DFT results

GGA-PBEsol run on Ag2CuIn4 (C2/m), (001) surface, 5.4-Å-thick slab finished: near-Fermi-level density of states (DOS, window half-width ≈ 0.2 eV) = 0.538 states/eV per atom
GGA-PBEsol run on AgSbSn (Amm2) finished: softest optical mode frequency at q = 0 (negative if unstable) = 39.59 1/cm
r²SCAN run on Co4As3S5 (R3) finished: ρ_calc = 6.03 g/cc
r²SCAN run on CaSn2As (P4/mmm) finished: ρ_calc = 5.877 g/cc, mean NN distance = 3.116 Å, length of lattice vector a = 4.407 Å, length of lattice vector c = 5.128 Å, mean distance between the arsenic site and the 12 closest atoms = 3.292 Å
r²SCAN run on Sc5Mg24 (I-43m) finished: saturation magnetisation μ_0M_s = 0.031 T, degree of spin polarisation at the Fermi energy = 23 %
MS-PBEl run on Ag2ZnSiSe2S2 (C2) finished: atomic volume = 23 Å^3/atom
TASK run on BaZnOPo (P63mc) finished: electron effective mass = 0.17 m_e
r²SCAN run on Tm3B5O12 (Pmna) finished: Debye sound velocity = 4.71 km/s, longitudinal sound velocity along the fastest direction = 8.29 km/s, lowest elastic wave velocity along any direction = 3.74 km/s, polycrystalline acoustic impedance = 51.2 MRayl, Cahill's glass limit of the phonon thermal conductivity at 300 K = 1.53 W/mK